Calculated properties

Compound & Space group & Theory & Result \\
\hline
Zr3N & R-3c & GGA-PBE & cell volume V (hexagonal axes) 439.8 Å³; number of formula units Z 6; volume per atom 18.32 Å³ \\
VCs2Br6 & I4/mmm & r2SCAN+U & cell volume (Z = 2) 627.3 Å³ \\
BaPbHf2O6 & Amm2 & GGA-PBEsol & unit cell volume (20 atoms) 282.6 Å³ \\
Sb7As & Fmm2 & rev-vdW-DF2 & volume of the unit cell (32 atoms) 958.6 Å³ \\
In4Co3 & R-3m & r²SCAN & unit cell volume (hexagonal axes) 359.5 Å³; number of atoms in the cell 21 \\
B19 CdMg & - & GGA-PBE & unit cell volume 86.63 Å³; number of formula units Z 2 \\
SnCs2P2Se6 & P2_1/c & HSE06+D3 & conventional cell volume 1379 Å³; number of formula units Z 4; volume per atom 31.35 Å³ \\
Sn2PbO5 & C2/m & r²SCAN & unit cell volume (Z = 4) 435.2 Å³; volume per atom 13.60 Å³ \\
SnNiCa & P2_1/c & r²SCAN & cell volume (12 atoms) 269.2 Å³; volume per atom 22.43 Å³ \\
ordered ScNbFeSi1.5Ge0.5 & Cm & MACE-MPA-0 (machine-learned potential) & cell volume V 308.9 Å³; number of atoms in the cell 20 \\
InSbSe3 & Cmc2_1 & PET-MAD-S 1.6+D3(BJ) (machine-learned potential) & volume of the unit cell (20 atoms) 529.7 Å³ \\
HgCs2Po2 & P-1 & GGA-PBEsol & unit cell volume 256.9 Å³; number of atoms in the cell 5; volume per atom 51.38 Å³ \\
SnInCu & I4mm & GGA-PBE & cell volume V 129.2 Å³; number of atoms in the cell 6; volume per atom 21.54 Å³ \\
scheelite strontium tungsten oxide & I4_1/a & TM & cell volume V (24 atoms) 350.3 Å³ \\
Al4Pd5Lu & P4/mmm & PET-OMat-S (machine-learned potential) & unit cell volume (Z = 1) 156.2 Å³ \\
CdHgTe2 & Cm & r2SCAN0 & volume of the conventional unit cell 555.3 Å³; number of formula units Z 4; volume per atom 34.71 Å³ \\
Nb2HfSe6 & C2/m & r2SCAN+D3(BJ) & unit cell volume (Z = 2) 411.7 Å³; volume per atom 22.87 Å³ \\
Ta2O5 (ditantalum pentoxide) & Pmm2 & GGA-PBEsol & unit cell volume 173.5 Å³; number of formula units Z 2 \\
Cs5FeO4 & Cmc21 & r2SCAN+rVV10 & volume of the unit cell 1068 Å³; number of formula units Z 4 \\
normal spinel magnesium aluminium oxide & - & TPSS & conventional cell volume 537.8 Å³; number of atoms in the cell 56 \\
Sn2Li6SiF18 & P3 & r2SCAN+D3(BJ) & cell volume 285.3 Å³; number of formula units Z 1 \\
AuMg2Ba & R3m & GGA-PBEsol & volume of the conventional unit cell (hexagonal axes, Z = 3) 347.9 Å³ \\
rocksalt strontium monotelluride & Fm-3m & GGA-PBEsol & volume of the unit cell 288.3 Å³; number of atoms in the cell 8 \\
Ti15SnS32 & R-3m & r2SCANh & unit cell volume (hexagonal axes) 2874 Å³; number of atoms in the cell 144; volume per atom 19.96 Å³ \\